{"formula": "HgIn₂Te₄ (mercury indium telluride)", "sg": "Aem2, #39", "xc": "PET-OMat-S (machine-learned potential)", "unit cell volume (Z = 4) [Å³]": 1051}
{"formula": "intermetallic ScIrBi", "sg": "F4̄3m, #216", "xc": "r²SCAN", "unit cell volume [Å³]": 268.2, "number of atoms in the cell": 12}
{"formula": "intermetallic Mg₂Y₃Al", "sg": "P3̄m1, #164", "xc": "mBEEF", "cell volume V [Å³]": 155.2, "number of formula units Z": 1, "volume per atom [Å³]": 25.86}
{"formula": "intermetallic ZrCoZn", "sg": "Cmcm, #63", "xc": "r²SCAN", "volume of the conventional unit cell (12 atoms) [Å³]": 181.9}
{"formula": "MgScGaO4", "sg": "R3m", "xc": "GGA-PBEsol", "cell volume V (hexagonal axes, 21 atoms) [Å³]": 235.7}
{"formula": "ErMn₂O₅ (erbium manganese oxide)", "sg": "Pbam, #55", "xc": "HSE", "unit cell volume [Å³]": 341.4, "number of formula units Z": 4}
{"formula": "CsRbPdCl₆ (cesium rubidium palladium chloride)", "sg": "F4̄3m, #216", "xc": "MACE-MPA-0 (machine-learned potential)", "unit-cell volume (36 atoms) [Å³]": 1148}
{"formula": "intermetallic Sc₄PdPt₂", "sg": "R3̄m, #166", "xc": "r²SCAN", "conventional cell volume (hexagonal axes, Z = 3) [Å³]": 410.3, "volume per atom [Å³]": 19.54}
{"formula": "Ti₂VIr₂CoAl₂", "sg": "I4̄, #82", "xc": "r²SCAN", "unit cell volume (Z = 4) [Å³]": 446.9, "volume per atom [Å³]": 13.97}
{"formula": "RbPH", "sg": "P1, #1", "xc": "r2SCAN+rVV10", "volume of the unit cell (6 atoms) [Å³]": 166.4}
{"formula": "RuPt2NiAl4", "sg": "Cmmm", "xc": "r²SCAN", "cell volume V (16 atoms) [Å³]": 214.2}
{"formula": "intermetallic Ti₈Mo₂Ir", "sg": "C2/m, #12", "xc": "r²SCAN", "cell volume V (22 atoms) [Å³]": 355.1}